Computed values

We ran PBEsol, quasi-harmonic to first order, at constant pressure, with the electrons' part, if any on LiSmCu₂P₂ in P3̄m1, No. 164 and found that its Cp at room temperature (PBEsol) is 138.6 J/(mol K).
We ran PBEsol, quasi-harmonic to first order, at constant pressure, with the electrons' part, if any on Mg₅Ni₂Ge in I4/mcm, No. 140 and found that its Cp at room temperature (PBEsol) is 190.4 J/(mol K).
We ran PBEsol, quasi-harmonic to first order, at constant pressure, with the electrons' part, if any on ErMg3 in Pm-3m and found that its Cp at room temperature (PBEsol) is 99.2 J/(mol K).
When TbMg in Pm3̄m, No. 221 is calculated with PBEsol, quasi-harmonic to first order, at constant pressure, with the electrons' part, if any, the Cp at room temperature (PBEsol) is 50.2 J/(mol K).
When Na₁₂BeTe₃F₈ in I4̄3m, No. 217 is calculated with PBEsol, quasi-harmonic to first order, at constant pressure, with the electrons' part, if any, the Cp at room temperature (PBEsol) is 569 J/(mol K).
We ran PBEsol, quasi-harmonic to first order, at constant pressure, with the electrons' part, if any on Rh₃Pb₃Sn₄ in Im3̄m, No. 229 and found that its Cp at room temperature (PBEsol) is 252 J/(mol K).
When Pa₃P₄ in I4̄3d, No. 220 is calculated with PBEsol, quasi-harmonic to first order, at constant pressure, with the electrons' part, if any, the Cp at room temperature (PBEsol) is 168.0 J/(mol K).
We ran PBEsol, quasi-harmonic to first order, at constant pressure on C15 YbAl₂ and found that its Cp at room temperature (PBEsol) is 73.2 J/(mol K).
When SrCaHg6 in P-6m2 is calculated with PBEsol, quasi-harmonic to first order, at constant pressure, with the electrons' part, if any, the Cp at room temperature (PBEsol) is 212.8 J/(mol K).
We ran PBEsol, quasi-harmonic to first order, at constant pressure, with the electrons' part, if any on Li₂CuZn₃ in P3̄m1, No. 164 and found that its Cp at room temperature (PBEsol) is 141.0 J/(mol K).
We ran PBEsol, quasi-harmonic to first order, at constant pressure on PaPbSb in P4/nmm, No. 129 and found that its Cp at room temperature (PBEsol) is 76.8 J/(mol K).
When MoCoB in Pnma, No. 62 is calculated with PBEsol, quasi-harmonic to first order, at constant pressure, with the electrons' part, if any, the Cp at room temperature (PBEsol) is 61.2 J/(mol K).
We ran PBEsol, quasi-harmonic to first order, at constant pressure, with the electrons' part, if any on KW₂O₆ in P4/mmm, No. 123 and found that its Cp at room temperature (PBEsol) is 173.7 J/(mol K).
We ran PBEsol, quasi-harmonic to first order, at constant pressure on DyPaN₂ in R3̄m, No. 166 and found that its Cp at room temperature (PBEsol) is 88.0 J/(mol K).
We ran PBEsol, quasi-harmonic to first order, at constant pressure on SmTm in Fd3̄m, No. 227 and found that its Cp at room temperature (PBEsol) is 51.6 J/(mol K).
When LiSr₂Mg₂N₃ in P6₃/mmc, No. 194 is calculated with PBEsol, quasi-harmonic to first order, at constant pressure, the Cp at room temperature (PBEsol) is 169.6 J/(mol K).
When LiCdBi in F4̄3m, No. 216 is calculated with PBEsol, quasi-harmonic to first order, at constant pressure, the Cp at room temperature (PBEsol) is 73.5 J/(mol K).
We ran PBEsol, quasi-harmonic to first order, at constant pressure, with the electrons' part, if any on MgZn₁₂ in I4/mmm, No. 139 and found that its Cp at room temperature (PBEsol) is 335 J/(mol K).
We ran PBEsol, quasi-harmonic to first order, at constant pressure on YbAg₂Si₂ in I4/mmm, No. 139 and found that its Cp at room temperature (PBEsol) is 121.0 J/(mol K).
When Sm2O2(CN2) in P-3m1 is calculated with PBEsol, quasi-harmonic to first order, at constant pressure, the Cp at room temperature (PBEsol) is 130.9 J/(mol K).
We ran PBEsol, quasi-harmonic to first order, at constant pressure, with the electrons' part, if any on PrMgPdZn₃ in R3m, No. 160 and found that its Cp at room temperature (PBEsol) is 150.6 J/(mol K).
When ThB2 in P6/mmm is calculated with PBEsol, quasi-harmonic to first order, at constant pressure, the Cp at room temperature (PBEsol) is 57.0 J/(mol K).
When Li2Ti3CuBi3 in P63/mcm is calculated with PBEsol, quasi-harmonic to first order, at constant pressure, with the electrons' part, if any, the Cp at room temperature (PBEsol) is 219.6 J/(mol K).
When YAlTeO6 in P312 is calculated with PBEsol, quasi-harmonic to first order, at constant pressure, the Cp at room temperature (PBEsol) is 162.9 J/(mol K).
When Lu3PS3 in Pm-3m is calculated with PBEsol, quasi-harmonic to first order, at constant pressure, with the electrons' part, if any, the Cp at room temperature (PBEsol) is 163.8 J/(mol K).
When Hf₂TiN in Amm2, No. 38 is calculated with PBEsol, quasi-harmonic to first order, at constant pressure, the Cp at room temperature (PBEsol) is 86.8 J/(mol K).
When Li₂RhCdIn in R3̄m, No. 166 is calculated with PBEsol, quasi-harmonic to first order, at constant pressure, the Cp at room temperature (PBEsol) is 118.5 J/(mol K).
When Na₂SrHgSb₂ in P3m1, No. 156 is calculated with PBEsol, quasi-harmonic to first order, at constant pressure, with the electrons' part, if any, the Cp at room temperature (PBEsol) is 151.2 J/(mol K).
When Pt3Ag3In8Al4 in P4/mmm is calculated with PBEsol, quasi-harmonic to first order, at constant pressure, with the electrons' part, if any, the Cp at room temperature (PBEsol) is 446 J/(mol K).
We ran PBEsol, quasi-harmonic to first order, at constant pressure on shandite-type Pd₃Pb₂Se₂ and found that its Cp at room temperature (PBEsol) is 175.7 J/(mol K).
When ZrAuAl in F4̄3m, No. 216 is calculated with PBEsol, quasi-harmonic to first order, at constant pressure, the Cp at room temperature (PBEsol) is 70.2 J/(mol K).
We ran PBEsol, quasi-harmonic to first order, at constant pressure, with the electrons' part, if any on ScRe₃OsSi₂ in Amm2, No. 38 and found that its Cp at room temperature (PBEsol) is 160.3 J/(mol K).